DFT results

Cs2PaF6 [Cmcm], window: 120 400 by r²SCAN+rVV10 => highest vibration at Γ, without the longitudinal shift 491 cm⁻¹